| crystal | space group | functional | remark | result |
|---|---|---|---|---|
| LaY5Mo2O12 | P1 | DFT-r2SCAN | another spin order may be lower | net moment 6.0 μB/formula unit |
| SnTiH6 | Fm-3m | rSCAN | another spin order may be lower | net moment m per formula unit 1.99 μ_B |
| Mn3Co4Ge | Cmmm | BEEF-vdW | another spin order may be lower | net moment m per formula unit 13.11 μ_B |
| VW | Cmmm | DFT-r2SCAN | - | net magnetic moment 0.00 μB per formula unit |
| AlC4N2H4Br3 | C2/c | r²SCAN+D4 | - | net moment 0.00 μB/formula unit |
| HfTi2B6 | P6/mmm | DFT-r2SCAN | - | magnetic moment 0.00 μB per formula unit |
| Al2GeTe | I-42d | r²SCAN+rVV10 | - | magnetic moment 0.00 μB per formula unit |
| HfNF | R-3m | DFT-r2SCAN | - | magnetic moment 0.00 μB per formula unit |
| KTl2CrCl6 | R-3 | DFT-r2SCAN | - | magnetic moment per formula unit 3.0 μB |
| Mn6Al9Si | P4/mmm | DFT-r2SCAN | - | magnetic moment per formula unit 11.00 μB |
| GdTiO3 | P63/mmc | DFT-r2SCAN | another spin order may be lower | magnetic moment 7.19 μB per formula unit |
| Sc3CO2 | Cmcm | DFT-r2SCAN | - | magnetic moment per formula unit 0.00 μB |